Computed values

kotulskite (PdTe) (space group #194)
functional: HSEsol
unit cell volume: 82.85 Å³
number of atoms in the cell: 4

NiO (space group #225)
functional: hybrid DFT (HSE06)
unit-cell volume (8 atoms): 72.80 Å³

Ta5Nb3N6 (space group #12)
functional: DFT (PBEsol)
unit cell volume: 325.3 Å³
number of formula units Z: 2

FrPt2Se3 (space group #166)
functional: r²SCAN+rVV10
unit cell volume (hexagonal axes, 36 atoms): 1029 Å³

anatase HfO2
functional: DFT (PBE)
cell volume V (12 atoms): 166.6 Å³

Mn2ScO4 (space group #74)
functional: DFT (r2SCAN)
volume of the unit cell: 325.4 Å³
number of formula units Z: 4
volume per atom: 11.62 Å³

HfTa5W6 (space group #71)
functional: DFT (r2SCAN)
unit cell volume (24 atoms): 408.4 Å³

Cs2PdTeSe (space group #26)
functional: DFT (r2SCAN)
conventional cell volume (10 atoms): 356.0 Å³
volume per atom: 35.60 Å³